DFT results

We ran PET-OMat-S (machine-learned potential) on BN (space group F-43m) and found that its unit cell volume is 47.55 Å³ and its number of formula units Z is 4. When CaMg$_3$Bi$_2$N$_6$ (space group P1) is calculated with PBEsol, the unit cell volume (12 atoms) is 183.2 Å³. When CaRu$_2$Ge$_2$ (space group I4/mmm) is calculated with r2SCAN, the cell volume (Z = 2) is 180.5 Å³ and the volume per atom is 18.05 Å³. When LaAlGe$_2$ (space group P-3m1) is calculated with r2SCAN, the unit cell volume is 184.4 Å³ and the number of atoms in the cell is 8. When CrOBr (space group Pmmn) is calculated with r2SCAN+rVV10, the unit-cell volume is 103.9 Å³ and the number of atoms in the cell is 6. When K$_3$NaS$_2$ (space group Ibam) is calculated with r2SCAN+rVV10, the volume of the conventional unit cell is 692.9 Å³ and the number of atoms in the cell is 24. When Li2Mn2O5 (space group C2/m) is calculated with r2SCAN+U, the conventional cell volume is 338.0 Å³, the number of formula units Z is 4 and the volume per atom is 9.390 Å³. When YScAl$_2$O$_6$ (space group P2$_1$/c) is calculated with SevenNet-l3i5 (machine-learned potential), the conventional cell volume (20 atoms) is 235.0 Å³. We ran revTPSS on HfWCSi (space group R3m) and found that its cell volume V (hexagonal axes, 12 atoms) is 168.0 Å³. We ran r2SCAN on Rb$_3$Ta(O$_2$)$_4$ (space group I-42m) and found that its unit cell volume is 401.8 Å³ and its number of atoms in the cell is 24. We ran PET-OMat-S+D3(BJ) (machine-learned potential) on TiSnS$_4$ (space group P3m1) and found that its unit-cell volume (Z = 1) is 124.4 Å³. When Bi$_2$Te$_3$ (space group C2/m) is calculated with r2SCAN+D4, the volume of the conventional unit cell is 717.8 Å³ and the number of atoms in the cell is 20. We ran PBEsol on PtSTe (space group F-43m) and found that its unit cell volume is 1185 Å³ and its number of atoms in the cell is 48. When rock-salt CdS (space group Fm-3m) is calculated with SevenNet-l3i5+D3(BJ) (machine-learned potential), the volume of the unit cell (8 atoms) is 160.2 Å³. We ran PBE on half-Heusler YPdBi and found that its unit cell volume is 304.5 Å³ and its number of atoms in the cell is 12. When LiOH (space group P4/nmm) is calculated with revPBE+D3, the unit-cell volume (Z = 2) is 48.42 Å³ and the volume per atom is 8.070 Å³. When RhGe (space group Pnma) is calculated with HSE06, the unit cell volume (Z = 4) is 118.3 Å³ and the volume per atom is 14.79 Å³. We ran r2SCAN on La2Zn2I (space group P-6m2) and found that its conventional cell volume (5 atoms) is 143.2 Å³. We ran r2SCAN on ScMgFe$_4$ (space group F-43m) and found that its volume of the unit cell is 351.8 Å³ and its number of formula units Z is 4. When Fe$_3$PtAl$_4$ (space group P4/mmm) is calculated with PBEsol, the unit-cell volume (Z = 1) is 96.73 Å³. We ran PBE+D3(BJ) on AuAgO$_8$Br$_2$ (space group R3m) and found that its unit cell volume (hexagonal axes) is 938.2 Å³ and its number of formula units Z is 3. When Cu$_2$CdSiS$_4$ (space group Ama2) is calculated with PET-OMat-S (machine-learned potential), the cell volume (32 atoms) is 657.3 Å³. When NH4Li3CaLu3BeF17 (space group R3) is calculated with r2SCAN, the volume of the unit cell (hexagonal axes) is 966.6 Å³ and the number of formula units Z is 3. When ScAlGa$_2$Nb$_4$O$_{16}$ (space group P1) is calculated with PBEsol, the cell volume V is 256.5 Å³, the number of atoms in the cell is 24 and the volume per atom is 10.69 Å³. We ran r2SCAN+rVV10 on Gd3O4 (space group C2/m) and found that its conventional cell volume (28 atoms) is 434.8 Å³ and its volume per atom is 15.53 Å³. We ran r2SCAN on BaRh$_2$SiS$_6$ (space group P-1) and found that its unit cell volume (80 atoms) is 1775 Å³. When K$_6$F$_7$ (space group P-1) is calculated with r2SCAN+rVV10, the unit cell volume is 1505 Å³ and the number of formula units Z is 6. We ran PBEsol on Ti4AgAu5 (space group Cmmm) and found that its unit-cell volume is 330.8 Å³ and its number of formula units Z is 2. We ran PBEsol on Ba$_3$SrN$_4$I$_2$ (space group P1) and found that its unit-cell volume is 250.2 Å³, its number of atoms in the cell is 10 and its volume per atom is 25.02 Å³. We ran HSE06+D3 on W$_4$S$_6$TeSe (space group Cm) and found that its volume of the unit cell is 463.1 Å³ and its number of formula units Z is 2. We ran rVV10 on C$_3$H$_{12}$BN (space group R3m) and found that its cell volume (hexagonal axes) is 388.5 Å³ and its number of formula units Z is 3. When CuIrO$_2$ (space group P-6m2) is calculated with r2SCAN, the volume of the unit cell is 42.40 Å³ and the number of formula units Z is 1.